First-principles data

With r²SCAN shifted to the HSE06 gap, we obtain for monoclinic YHfF7 in #4 a threshold energy for direct absorption of 1 per micrometer of 9.54 eV, a theoretical E_onset − Eg of 0.36 eV, a threshold energy for direct absorption of 10 per micrometer of 9.67 eV, an optical absorption coefficient for vertical transitions at a wavelength of 589 nm of 0.00 per μm and an ideal solar cell efficiency for a 0.5 μm thick absorber with direct absorption only of 0.0 %.

Calculations on orthorhombic NaWSbO6 in #74 with r²SCAN shifted to the HSE06 gap yield a threshold energy for direct absorption of 1 per micrometer of 4.52 eV, a theoretical E_onset − Eg of 0.17 eV, a threshold energy for direct absorption of 10 per micrometer of 4.70 eV, an optical absorption coefficient for vertical transitions at a wavelength of 589 nm of 0.00 per μm and an ideal solar cell efficiency for a 0.5 μm thick absorber with direct absorption only of 0.0 %.

Calculations on monoclinic RbAgLa2Br8 in #10 with r²SCAN+rVV10 shifted to the HSE06 gap yield a threshold energy for direct absorption of 1 per micrometer of 4.12 eV, a theoretical E_onset − Eg of 0.30 eV, a threshold energy for direct absorption of 10 per micrometer of 4.78 eV, an optical absorption coefficient for vertical transitions at a wavelength of 589 nm of 0.00 per μm and an ideal solar cell efficiency for a 0.5 μm thick absorber with direct absorption only of 0.0 %.

With r²SCAN+rVV10 shifted to the HSE06 gap, we obtain for monoclinic Sr4PI5 in #12 a threshold energy for direct absorption of 1 per micrometer of 2.82 eV, a theoretical E_onset − Eg of 0.06 eV, a threshold energy for direct absorption of 10 per micrometer of 3.39 eV, an optical absorption coefficient for vertical transitions at a wavelength of 589 nm of 0.00 per μm and an ideal solar cell efficiency for a 0.5 μm thick absorber with direct absorption only of 6.5 %.

Calculations on Cs3Mn2Br7 in I4/mmm with r²SCAN+U+rVV10 shifted to the HSE06 gap yield a threshold energy for direct absorption of 1 per micrometer of 4.79 eV, a theoretical E_onset − Eg of 0.38 eV, a threshold energy for direct absorption of 10 per micrometer of 5.09 eV, an optical absorption coefficient for vertical transitions at a wavelength of 589 nm of 0.00 per μm and an ideal solar cell efficiency for a 0.5 μm thick absorber with direct absorption only of 0.0 %.

With r²SCAN shifted to the HSE06 gap, we obtain for monoclinic LiDyP4O12 in #15 (remark: 4f levels left out) a threshold energy for direct absorption of 1 per micrometer of 8.63 eV, a theoretical E_onset − Eg of 0.53 eV, a threshold energy for direct absorption of 10 per micrometer of 9.02 eV, an optical absorption coefficient for vertical transitions at a wavelength of 589 nm of 0.00 per μm and an ideal solar cell efficiency for a 0.5 μm thick absorber with direct absorption only of 0.0 %.

With r²SCAN+U shifted to the HSE06 gap, we obtain for monoclinic Ba2YCoO5 in #4 a threshold energy for direct absorption of 1 per micrometer of 3.39 eV, a theoretical E_onset − Eg of 0.04 eV, a threshold energy for direct absorption of 10 per micrometer of 3.71 eV, an optical absorption coefficient for vertical transitions at a wavelength of 589 nm of 0.00 per μm and an ideal solar cell efficiency for a 0.5 μm thick absorber with direct absorption only of 1.8 %.

With r²SCAN shifted to the HSE06 gap, we obtain for KV2SbO8 in C2/m a threshold energy for direct absorption of 1 per micrometer of 4.65 eV, a theoretical E_onset − Eg of 0.30 eV, a threshold energy for direct absorption of 10 per micrometer of 5.10 eV, an optical absorption coefficient for vertical transitions at a wavelength of 589 nm of 0.00 per μm and an ideal solar cell efficiency for a 0.5 μm thick absorber with direct absorption only of 0.0 %.

Calculations on monoclinic Cs2NaInI4 in #10 with r²SCAN+rVV10 shifted to the HSE06 gap yield a threshold energy for direct absorption of 1 per micrometer of 3.60 eV, a theoretical E_onset − Eg of 0.25 eV, a threshold energy for direct absorption of 10 per micrometer of 3.94 eV, an optical absorption coefficient for vertical transitions at a wavelength of 589 nm of 0.00 per μm and an ideal solar cell efficiency for a 0.5 μm thick absorber with direct absorption only of 0.9 %.

With r²SCAN shifted to the HSE06 gap, we obtain for monoclinic SrAg2F4 in #12 a threshold energy for direct absorption of 1 per micrometer of 3.60 eV, a theoretical E_onset − Eg of 0.51 eV, a threshold energy for direct absorption of 10 per micrometer of 5.71 eV, an optical absorption coefficient for vertical transitions at a wavelength of 589 nm of 0.00 per μm and an ideal solar cell efficiency for a 0.5 μm thick absorber with direct absorption only of 0.8 %.

With r²SCAN shifted to the HSE06 gap, we obtain for monoclinic BaCrSeO6 in #5 a threshold energy for direct absorption of 1 per micrometer of 2.89 eV, a theoretical E_onset − Eg of 0.00 eV, a threshold energy for direct absorption of 10 per micrometer of 4.33 eV, an optical absorption coefficient for vertical transitions at a wavelength of 589 nm of 0.00 per μm and an ideal solar cell efficiency for a 0.5 μm thick absorber with direct absorption only of 4.2 %.

Calculations on monoclinic C11H10BrNO2 in #4 with r²SCAN+rVV10 shifted to the HSE06 gap yield a threshold energy for direct absorption of 1 per micrometer of 4.00 eV, a theoretical E_onset − Eg of 0.09 eV, a threshold energy for direct absorption of 10 per micrometer of 4.22 eV, an optical absorption coefficient for vertical transitions at a wavelength of 589 nm of 0.00 per μm and an ideal solar cell efficiency for a 0.5 μm thick absorber with direct absorption only of 0.0 %.